First-principles data

Task: estimate the HSE06 result for Ta on Ag's site in AgTaO3 [R-3c] (remark: further charges may be stable).
Answer: ε(4+/3+) − Ev 3.36 eV, Ec − ε(4+/3+) 0.02 eV, ε(3+/2+) − Ev 3.37 eV, Ec − ε(3+/2+) 0.00 eV, ε(2+/1+) − Ev 3.37 eV and Ec − ε(2+/1+) 0.00 eV